Simulation summary

compound; space group; functional; wire grid's extinction ratio at 365 nm [dB]; wire grid's transmittance at 365 nm [%]
CoVO4; I41md; Meep, on r2SCAN+U with the gap of HSE06; 30.3; 64